A nitrogen self-interstitial (N_i) in HfZr5N3 (No. 65) was studied in r2SCAN, where its N binding energy (one added atom) equals 3.16 eV, its ΔV_rel(N_i) equals -1.4 Å^3 and its change in total cell magnetisation on addition of one nitrogen atom equals 0.00 μB.